{"compound": "BaSn2F6", "space_group": "C2/c, no. 15", "system": "holes", "method": "HSE06 + spin-orbit coupling", "peak τ-scaled power factor σS²/τ at 300 K [×10¹⁰ W/(m K² s)]": 10, "peak τ-scaled power factor σS²/τ at 600 K [×10¹⁰ W/(m K² s)]": 14, "peak τ-scaled power factor σS²/τ at 900 K [×10¹⁰ W/(m K² s)]": 17}
{"compound": "Sc(NH3)Br3", "space_group": "P-1, no. 2", "system": "holes", "method": "r²SCAN + spin-orbit coupling", "peak τ-scaled power factor σS²/τ at 300 K [×10¹⁰ W/(m K² s)]": 6.7, "peak τ-scaled power factor σS²/τ at 600 K [×10¹⁰ W/(m K² s)]": 11, "peak τ-scaled power factor σS²/τ at 900 K [×10¹⁰ W/(m K² s)]": 14}